| Formula | Space group | Functional | Linear specific heat coefficient [mJ/(mol K²)] |
|---|---|---|---|
| CaAcTl2 | Fm-3m | PBEsol with the coupling to phonons | 14.09 |